With r²SCAN+U, scaled to measurement, we obtain for MgInO(BO3) warwickite an Eem(Mn²⁺) from r²SCAN+U of 1.85 eV.

Calculations on Sr2Pd6Ge3 in #189 with DFT-r2SCAN yield a perceptual lightness L* of 78, a CIELAB a* (+ red, − green) of -2, a CIELAB b* of 1 and a C* (CIELAB color) of 2.